formula; symmetry; system; theory; remark; result; lab value
rocksalt LaSe; Fm-3m, cubic; -; B3LYP; -; formation energy -2.17 eV/atom; formation enthalpy -405 kJ/mol (cubic, 298 K)
Na2H2Te; C2/c, monoclinic; -; r2SCAN; -; "field gradient Vzz (Na) 0.082 ×10²¹ V/m²; field gradient's asymmetry (Na) 0.24; quadrupole coupling size (Na) 0.206 MHz; highest NQR line (Na) 0.104 MHz; field gradient Vzz (H) 3.08 ×10²¹ V/m²; field gradient's asymmetry (H) 0.00"; -
TmVO3; Pnma; at 600 K; r2SCAN+U; -; "frequency below which heat is carried (50%) 62 cm-1; frequency below which heat is carried (90%) 308 cm-1"; -
RbInTe; Cmcm, orthorhombic; -; r2SCAN+rVV10; -; "band centre from the Fermi level (filled shells, Te 5s) -11.17 eV; electrons per atom (filled shells, Te 5p) 4.8; band centre from the Fermi level (filled shells, Te 5p) -2.55 eV"; -
CsRbH2Se2; Pm, monoclinic; -; r2SCAN; -; hole mass (harmonic mean over directions) 1.005 m_e; -
YSc11; P6/mmm, hexagonal; -; r2SCAN; -; "mean Bader charge (Y) -0.04 e; mean Bader charge (Sc) 0.00 e"; -
HgCd2Te2Se; Cmc21, orthorhombic; -; r2SCAN+SOC; The undoped crystal's own electrons and holes change the coefficient by 10 μV/K or more up to 10¹⁸ per cm³ at 600 K and up to 10¹⁹ at 900 K, and the second set's often at heavier doping and lower temperature too. Those values, of which some even have their sign reversed, hang on the gap, and on giving electrons and holes the same relaxation time. r2SCAN usually makes a gap too narrow. HSE06 gives these bands a gap of 0.78 eV; "undoped Seebeck coefficient (300 K) -616 μV/K; undoped Seebeck coefficient (600 K) -309 μV/K; undoped Seebeck coefficient (900 K) -209 μV/K"; -
Sc6IrAg5; Cmmm, orthorhombic; -; r2SCAN; -; resistivity times mean free path along worst axis 16.8 ×10⁻¹⁶ Ω m²; -